Simulation summary

When β-BaZn2As2 (space group I4/mmm) is calculated with HSE06 + SOC, the σ/τ (undoped, 300 K) is 0.0058 ×10¹⁸ per Ω m s, the σ/τ (undoped, 600 K) is 0.21 ×10¹⁸ per Ω m s and the σ/τ (undoped, 900 K) is 0.89 ×10¹⁸ per Ω m s. We ran r²SCAN + SOC on Ga2SbAs (space group I-42d) (remark: The undoped crystal's own electrons and holes change the coefficient by 10 μV/K or more up to 10¹⁸ per cm³ at 900 K, and the second set's often at heavier doping and lower temperature too. Those values hang on the gap, and on giving electrons and holes the same relaxation time. r2SCAN usually makes a gap too narrow. HSE06 gives these bands a gap of 0.97 eV) and found that its σ/τ (undoped, 300 K) is 1.7e-05 ×10¹⁸ per Ω m s, its σ/τ (undoped, 600 K) is 0.011 ×10¹⁸ per Ω m s and its σ/τ (undoped, 900 K) is 0.13 ×10¹⁸ per Ω m s. When BaIr4S8 (space group C2/m) is calculated with r²SCAN + SOC (remark: The undoped crystal's own electrons and holes change the coefficient by 10 μV/K or more up to 10¹⁹ per cm³ at 900 K, and the second set's often at heavier doping and lower temperature too. Those values hang on the gap, and on giving electrons and holes the same relaxation time. r2SCAN usually makes a gap too narrow. HSE06 gives these bands a gap of 1.61 eV), the σ/τ in the direction of maximum conductivity at zero doping and T = 600 K is 0.00034 ×10¹⁸ per Ω m s, the σ/τ in the direction of maximum conductivity at zero doping and T = 900 K is 0.016 ×10¹⁸ per Ω m s, the undoped conductivity-to-relaxation-time ratio in the second most conductive principal direction at 600 K is 0.00032 ×10¹⁸ per Ω m s, the undoped conductivity-to-relaxation-time ratio in the second most conductive principal direction at 900 K is 0.015 ×10¹⁸ per Ω m s, the undoped σ/τ along the least conducting axis at 600 K is 0.00018 ×10¹⁸ per Ω m s and the undoped σ/τ along the least conducting axis at 900 K is 0.0082 ×10¹⁸ per Ω m s. We ran HSE06 + SOC on Ag5(AsO4)F2 (space group Amm2) and found that its σ/τ (undoped, 600 K) is 0.00014 ×10¹⁸ per Ω m s and its σ/τ (undoped, 900 K) is 0.0094 ×10¹⁸ per Ω m s. We ran r²SCAN + SOC on Sr2MgAsP (space group Cmc21) and found that its σ/τ (undoped, 900 K) is 0.00053 ×10¹⁸ per Ω m s. When BaAg$_2$Hg$_2$O$_4$ (space group P4/nbm) is calculated with r²SCAN + SOC, the ratio of a-axis electrical conductivity to relaxation time at 900 K without doping is 0.0011 ×10¹⁸ per Ω m s and the intrinsic c-axis conductivity per unit relaxation time (σ$_c$/τ) at T = 900 K is 0.0013 ×10¹⁸ per Ω m s. We ran r²SCAN + SOC on HgIn$_4$P$_4$S (space group R3m) (remark: The undoped crystal's own electrons and holes change the coefficient by 10 μV/K or more up to 10¹⁸ per cm³ at 900 K, and the second set's often at heavier doping and lower temperature too. Those values hang on the gap, and on giving electrons and holes the same relaxation time. r2SCAN usually makes a gap too narrow. HSE06 gives these bands a gap of 1.16 eV) and found that its ratio of a-axis electrical conductivity to relaxation time at 600 K without doping is 0.0020 ×10¹⁸ per Ω m s, its ratio of a-axis electrical conductivity to relaxation time at 900 K without doping is 0.044 ×10¹⁸ per Ω m s, its intrinsic c-axis conductivity per unit relaxation time (σ$_c$/τ) at T = 600 K is 0.0020 ×10¹⁸ per Ω m s and its intrinsic c-axis conductivity per unit relaxation time (σ$_c$/τ) at T = 900 K is 0.045 ×10¹⁸ per Ω m s. When Ag$_3$Sc(AsO$_4$)$_2$ (space group C2/m) is calculated with r²SCAN + SOC (remark: The undoped crystal's own electrons and holes change the coefficient by 10 μV/K or more up to 10¹⁸ per cm³ at 900 K, and the second set's often at heavier doping and lower temperature too. Those values hang on the gap, and on giving electrons and holes the same relaxation time. r2SCAN usually makes a gap too narrow. HSE06 gives these bands a gap of 2.61 eV; The holes are so heavy that they may hop rather than move in bands, which the calculation assumes), the σ/τ (undoped, 900 K) is 0.0027 ×10¹⁸ per Ω m s. When Bi3InO7 (space group C2221) is calculated with HSE06 + SOC, the ratio of a-axis electrical conductivity to relaxation time at 300 K without doping is 0.0075 ×10¹⁸ per Ω m s, the ratio of a-axis electrical conductivity to relaxation time at 600 K without doping is 0.86 ×10¹⁸ per Ω m s, the ratio of a-axis electrical conductivity to relaxation time at 900 K without doping is 4.4 ×10¹⁸ per Ω m s, the intrinsic σ/τ along b at 300 K is 0.0013 ×10¹⁸ per Ω m s, the intrinsic σ/τ along b at 600 K is 0.12 ×10¹⁸ per Ω m s and the intrinsic σ/τ along b at 900 K is 0.55 ×10¹⁸ per Ω m s. When Cu$_2$HgSnSe$_2$S$_2$ (space group Fmm2) is calculated with r²SCAN + SOC (remark: The undoped crystal's own electrons and holes change the coefficient by 10 μV/K or more up to 10¹⁹ per cm³ at 300 K, up to 10²⁰ at 600 K and up to 10²⁰ at 900 K, and the second set's often at heavier doping and lower temperature too. Those values, of which some even have their sign reversed, hang on the gap, and on giving electrons and holes the same relaxation time. r2SCAN usually makes a gap too narrow. HSE06 gives these bands a gap of 0.54 eV), the σ/τ (undoped, 300 K) is 0.39 ×10¹⁸ per Ω m s, the σ/τ (undoped, 600 K) is 1.7 ×10¹⁸ per Ω m s and the σ/τ (undoped, 900 K) is 3.6 ×10¹⁸ per Ω m s. We ran r²SCAN + SOC on AgInTeS$_4$ (space group Imma) (remark: The undoped crystal's own electrons and holes change the coefficient by 10 μV/K or more up to 10¹⁸ per cm³ at 600 K and up to 10¹⁹ at 900 K, and the second set's often at heavier doping and lower temperature too. Those values, of which some even have their sign reversed, hang on the gap, and on giving electrons and holes the same relaxation time. r2SCAN usually makes a gap too narrow. HSE06 gives these bands a gap of 1.16 eV) and found that its ratio of a-axis electrical conductivity to relaxation time at 600 K without doping is 0.0041 ×10¹⁸ per Ω m s, its ratio of a-axis electrical conductivity to relaxation time at 900 K without doping is 0.089 ×10¹⁸ per Ω m s, its intrinsic σ/τ along b at 600 K is 0.011 ×10¹⁸ per Ω m s, its intrinsic σ/τ along b at 900 K is 0.26 ×10¹⁸ per Ω m s, its intrinsic c-axis conductivity per unit relaxation time (σ$_c$/τ) at T = 600 K is 0.0042 ×10¹⁸ per Ω m s and its intrinsic c-axis conductivity per unit relaxation time (σ$_c$/τ) at T = 900 K is 0.085 ×10¹⁸ per Ω m s. We ran r²SCAN + SOC on Sn$_2$SeS (space group Pmn2$_1$) (remark: The undoped crystal's own electrons and holes change the coefficient by 10 μV/K or more up to 10¹⁸ per cm³ at 900 K, and the second set's often at heavier doping and lower temperature too. Those values hang on the gap, and on giving electrons and holes the same relaxation time. r2SCAN usually makes a gap too narrow. HSE06 gives these bands a gap of 1.01 eV) and found that its ratio of a-axis electrical conductivity to relaxation time at 600 K without doping is 0.0027 ×10¹⁸ per Ω m s, its ratio of a-axis electrical conductivity to relaxation time at 900 K without doping is 0.073 ×10¹⁸ per Ω m s, its intrinsic σ/τ along b at 600 K is 0.00078 ×10¹⁸ per Ω m s, its intrinsic σ/τ along b at 900 K is 0.032 ×10¹⁸ per Ω m s, its intrinsic c-axis conductivity per unit relaxation time (σ$_c$/τ) at T = 600 K is 0.0021 ×10¹⁸ per Ω m s and its intrinsic c-axis conductivity per unit relaxation time (σ$_c$/τ) at T = 900 K is 0.056 ×10¹⁸ per Ω m s. When In6S7 (space group P21/m) is calculated with HSE06 + SOC, the σ/τ (undoped, 600 K) is 0.0013 ×10¹⁸ per Ω m s and the σ/τ (undoped, 900 K) is 0.033 ×10¹⁸ per Ω m s. We ran r²SCAN + SOC on BaAs$_2$ (space group Pc) (remark: The undoped crystal's own electrons and holes change the coefficient by 10 μV/K or more up to 10¹⁹ per cm³ at 600 K and up to 10²⁰ at 900 K, and the second set's often at heavier doping and lower temperature too. Those values, of which some even have their sign reversed, hang on the gap, and on giving electrons and holes the same relaxation time. r2SCAN usually makes a gap too narrow. HSE06 gives these bands a gap of 0.82 eV) and found that its undoped σ/τ along the least conducting axis at 300 K is 5.8e-05 ×10¹⁸ per Ω m s, its undoped σ/τ along the least conducting axis at 600 K is 0.030 ×10¹⁸ per Ω m s and its undoped σ/τ along the least conducting axis at 900 K is 0.27 ×10¹⁸ per Ω m s. When InP3 (space group R-3m) is calculated with HSE06 + SOC, the ratio of a-axis electrical conductivity to relaxation time at 300 K without doping is 46 ×10¹⁸ per Ω m s, the ratio of a-axis electrical conductivity to relaxation time at 600 K without doping is 48 ×10¹⁸ per Ω m s, the ratio of a-axis electrical conductivity to relaxation time at 900 K without doping is 52 ×10¹⁸ per Ω m s, the intrinsic c-axis conductivity per unit relaxation time (σ$_c$/τ) at T = 300 K is 58 ×10¹⁸ per Ω m s, the intrinsic c-axis conductivity per unit relaxation time (σ$_c$/τ) at T = 600 K is 58 ×10¹⁸ per Ω m s and the intrinsic c-axis conductivity per unit relaxation time (σ$_c$/τ) at T = 900 K is 59 ×10¹⁸ per Ω m s. When InTeS (space group P2$_1$/c) is calculated with r²SCAN + SOC (remark: The undoped crystal's own electrons and holes change the coefficient by 10 μV/K or more up to 10¹⁹ per cm³ at 300 K, up to 10²⁰ at 600 K and up to 10²⁰ at 900 K, and the second set's often at heavier doping and lower temperature too. Those values hang on the gap, and on giving electrons and holes the same relaxation time. r2SCAN usually makes a gap too narrow. HSE06 gives these bands a gap of 0.46 eV), the undoped σ/τ along the least conducting axis at 300 K is 0.29 ×10¹⁸ per Ω m s, the undoped σ/τ along the least conducting axis at 600 K is 2.2 ×10¹⁸ per Ω m s and the undoped σ/τ along the least conducting axis at 900 K is 5.7 ×10¹⁸ per Ω m s. We ran HSE06 + SOC on Zn2TeS (space group P-4m2) and found that its ratio of a-axis electrical conductivity to relaxation time at 900 K without doping is 9.7e-05 ×10¹⁸ per Ω m s and its intrinsic c-axis conductivity per unit relaxation time (σ$_c$/τ) at T = 900 K is 9e-05 ×10¹⁸ per Ω m s. When antiperovskite Sr3SbN (space group Pm-3m) is calculated with r²SCAN + SOC (remark: The undoped crystal's own electrons and holes change the coefficient by 10 μV/K or more up to 10¹⁸ per cm³ at 600 K and up to 10¹⁹ at 900 K, and the second set's often at heavier doping and lower temperature too. Those values, of which some even have their sign reversed, hang on the gap, and on giving electrons and holes the same relaxation time. r2SCAN usually makes a gap too narrow. HSE06 gives these bands a gap of 0.86 eV), the σ/τ (undoped, 300 K) is 9.5e-05 ×10¹⁸ per Ω m s, the σ/τ (undoped, 600 K) is 0.035 ×10¹⁸ per Ω m s and the σ/τ (undoped, 900 K) is 0.33 ×10¹⁸ per Ω m s. When galena (PbS) is calculated with HSE06 + SOC, the σ/τ (undoped, 300 K) is 0.0060 ×10¹⁸ per Ω m s, the σ/τ (undoped, 600 K) is 0.26 ×10¹⁸ per Ω m s and the σ/τ (undoped, 900 K) is 1.2 ×10¹⁸ per Ω m s. We ran r²SCAN + SOC on RbNdTe₂ (space group R-3m) and found that its σ/τ (undoped, 900 K) is 0.0030 ×10¹⁸ per Ω m s. We ran HSE06 + SOC on CaZnSi (space group P6$_3$/mmc) and found that its ratio of a-axis electrical conductivity to relaxation time at 300 K without doping is 25 ×10¹⁸ per Ω m s, its ratio of a-axis electrical conductivity to relaxation time at 600 K without doping is 32 ×10¹⁸ per Ω m s, its ratio of a-axis electrical conductivity to relaxation time at 900 K without doping is 41 ×10¹⁸ per Ω m s, its intrinsic c-axis conductivity per unit relaxation time (σ$_c$/τ) at T = 300 K is 15 ×10¹⁸ per Ω m s, its intrinsic c-axis conductivity per unit relaxation time (σ$_c$/τ) at T = 600 K is 18 ×10¹⁸ per Ω m s and its intrinsic c-axis conductivity per unit relaxation time (σ$_c$/τ) at T = 900 K is 22 ×10¹⁸ per Ω m s. When CdZnTe$_2$ (space group I$\bar{4}$2d) is calculated with HSE06 + SOC, the ratio of a-axis electrical conductivity to relaxation time at 900 K without doping is 0.00018 ×10¹⁸ per Ω m s and the intrinsic c-axis conductivity per unit relaxation time (σ$_c$/τ) at T = 900 K is 0.00018 ×10¹⁸ per Ω m s. We ran r²SCAN + SOC on alpha-Ce(SO$_4$)$_2$·4H$_2$O (remark: The undoped crystal's own electrons and holes change the coefficient by 10 μV/K or more up to 10¹⁸ per cm³ at 900 K, and the second set's often at heavier doping and lower temperature too. Those values hang on the gap, and on giving electrons and holes the same relaxation time. r2SCAN usually makes a gap too narrow. HSE06 gives these bands a gap of 2.56 eV; The holes are so heavy that they may hop rather than move in bands, which the calculation assumes) and found that its ratio of a-axis electrical conductivity to relaxation time at 900 K without doping is 0.0020 ×10¹⁸ per Ω m s and its intrinsic σ/τ along b at 900 K is 0.0013 ×10¹⁸ per Ω m s. When CuAs3O8 (space group C2/m) is calculated with r²SCAN + SOC (remark: The undoped crystal's own electrons and holes change the coefficient by 10 μV/K or more up to 10²⁰ per cm³ at 300 K, up to 10²¹ at 600 K and up to 10²¹ at 900 K, and the second set's often at heavier doping and lower temperature too. Those values, of which some even have their sign reversed, hang on the gap, and on giving electrons and holes the same relaxation time. r2SCAN usually makes a gap too narrow. HSE06 gives these bands a gap of 0.96 eV; The holes are so heavy that they may hop rather than move in bands, which the calculation assumes), the undoped σ/τ along the least conducting axis at 300 K is 0.57 ×10¹⁸ per Ω m s, the undoped σ/τ along the least conducting axis at 600 K is 3.2 ×10¹⁸ per Ω m s and the undoped σ/τ along the least conducting axis at 900 K is 6.1 ×10¹⁸ per Ω m s. When LiBeAs (space group P4/nmm) is calculated with r²SCAN + SOC, the ratio of a-axis electrical conductivity to relaxation time at 900 K without doping is 0.0031 ×10¹⁸ per Ω m s and the intrinsic c-axis conductivity per unit relaxation time (σ$_c$/τ) at T = 900 K is 0.00065 ×10¹⁸ per Ω m s. When Ag$_2$Ga$_2$SeS$_3$ (space group C2) is calculated with r²SCAN + SOC, the σ/τ (undoped, 900 K) is 0.0015 ×10¹⁸ per Ω m s. When AgCd$_2$GaO$_4$ (space group I$\bar{4}$2m) is calculated with HSE06 + SOC, the ratio of a-axis electrical conductivity to relaxation time at 600 K without doping is 0.00046 ×10¹⁸ per Ω m s, the ratio of a-axis electrical conductivity to relaxation time at 900 K without doping is 0.025 ×10¹⁸ per Ω m s, the intrinsic c-axis conductivity per unit relaxation time (σ$_c$/τ) at T = 600 K is 0.00044 ×10¹⁸ per Ω m s and the intrinsic c-axis conductivity per unit relaxation time (σ$_c$/τ) at T = 900 K is 0.024 ×10¹⁸ per Ω m s. When Cu$_2$ZnSiTe$_2$S$_2$ (space group C2) is calculated with r²SCAN + SOC (remark: The undoped crystal's own electrons and holes change the coefficient by 10 μV/K or more up to 10¹⁸ per cm³ at 900 K, and the second set's often at heavier doping and lower temperature too. Those values hang on the gap, and on giving electrons and holes the same relaxation time. r2SCAN usually makes a gap too narrow. HSE06 gives these bands a gap of 1.66 eV), the σ/τ (undoped, 600 K) is 0.00020 ×10¹⁸ per Ω m s and the σ/τ (undoped, 900 K) is 0.013 ×10¹⁸ per Ω m s. When Y$_4$C$_3$ (space group I$\bar{4}$3d) is calculated with HSE06 + SOC, the σ/τ (undoped, 600 K) is 0.00011 ×10¹⁸ per Ω m s and the σ/τ (undoped, 900 K) is 0.0079 ×10¹⁸ per Ω m s. When RhAsTe (space group P2$_1$3) is calculated with r²SCAN + SOC (remark: The undoped crystal's own electrons and holes change the coefficient by 10 μV/K or more up to 10¹⁸ per cm³ at 600 K and up to 10¹⁹ at 900 K, and the second set's often at heavier doping and lower temperature too. Those values hang on the gap, and on giving electrons and holes the same relaxation time. r2SCAN usually makes a gap too narrow. HSE06 gives these bands a gap of 0.96 eV), the σ/τ (undoped, 600 K) is 0.037 ×10¹⁸ per Ω m s and the σ/τ (undoped, 900 K) is 0.55 ×10¹⁸ per Ω m s. We ran HSE06 + SOC on MgZrN$_2$ (space group I4$_1$/amd) and found that its ratio of a-axis electrical conductivity to relaxation time at 900 K without doping is 0.00052 ×10¹⁸ per Ω m s and its intrinsic c-axis conductivity per unit relaxation time (σ$_c$/τ) at T = 900 K is 0.00016 ×10¹⁸ per Ω m s. When MgGa$_2$Te$_4$ (space group I$\bar{4}$) is calculated with HSE06 + SOC, the σ/τ (undoped, 900 K) is 4.7e-05 ×10¹⁸ per Ω m s.